{"formula": "orthorhombic Sr-Ni-Cu compound Sr2NiCu", "sg": "Amm2", "xc": "PBEsol", "lowest optical phonon at the zone centre (negative if imaginary) [cm⁻¹]": 91.99, "electron-phonon coupling constant λ": 0.192, "electrons' mean free path at 300 K [nm]": 11.95}
{"formula": "rhombohedral As2In5PSb2", "sg": "R3m", "xc": "PET-MAD-S 1.6 (machine-learned potential)", "remark": "metallic, and in good metals electrons carry most of the heat; the lattice part leaves out scattering by electrons, so may be too high", "lowest optical phonon at the zone centre (negative if imaginary) [cm⁻¹]": 28.14, "mean lattice thermal conductivity at 300 K [W/(m K)]": 10.19, "lattice thermal conductivity across the c axis at 300 K [W/(m K)]": 11.04, "mean lattice thermal conductivity at 300 K with a single isotope of each element [W/(m K)]": 10.22}
{"formula": "MgP4", "sg": "P21/c", "case": "at 7.5 GPa", "xc": "r2SCAN", "lowest optical phonon at the zone centre (negative if imaginary) [cm⁻¹]": 136.5}
{"formula": "cubic barium aluminum niobate", "sg": "Fm-3m", "xc": "PBEsol", "lowest optical phonon at the zone centre (negative if imaginary) [cm⁻¹]": 134.2, "mean electronic relative permittivity": 4.947, "mean lattice thermal conductivity at 300 K [W/(m K)]": 8.656, "mean lattice thermal conductivity at 300 K with a single isotope of each element [W/(m K)]": 8.687, "long-wavelength refractive index (mean over directions)": 2.224, "birefringence (extraordinary less ordinary index)": 0.000}
{"formula": "monoclinic In2Li2S3Se", "sg": "C2", "xc": "HSE06", "lowest optical phonon at the zone centre (negative if imaginary) [cm⁻¹]": 82.92}
{"formula": "hexagonal VCoGe (vanadium cobalt germanide)", "sg": "P6_3/mmc", "case": "-2.4% (0001) biaxial strain", "xc": "r2SCAN", "lowest optical phonon at the zone centre (negative if imaginary) [cm⁻¹]": -103.8}
{"formula": "trigonal Ni-Cu-Ag compound NiCu3Ag2", "sg": "P-3m1", "case": "-1% strain applied along the [0001] axis", "xc": "HSE06", "lowest optical phonon at the zone centre (negative if imaginary) [cm⁻¹]": 46.65}
{"formula": "tetragonal Ca-Sc-Ga compound CaScGa", "sg": "P4/nmm", "xc": "PBEsol", "lowest optical phonon at the zone centre (negative if imaginary) [cm⁻¹]": 105.1}